DFT (r2SCAN) run on molybdenum platinum silicide (MoPt2Si3) [#26] finished: average net Bader charge per Mo atom = 0.36 e, average net Bader charge per Pt atom = -1.25 e, average net Bader charge per Si atom = 0.71 e